First-principles data

Ge3Te4 in R-3m, temperature: 300; Boltzmann equation in PET-MAD, on a structure that the potential relaxed and DFT didn't (remark: without scattering by electrons; metallic, and in good metals electrons carry most of the heat; the lattice part leaves out scattering by electrons, so may be too high); lattice thermal conductivity along b at 300 K by the Boltzmann equation in a learned potential 3.03 W/(m K); lattice thermal conductivity along c at 300 K by the Boltzmann equation in a learned potential 0.50 W/(m K)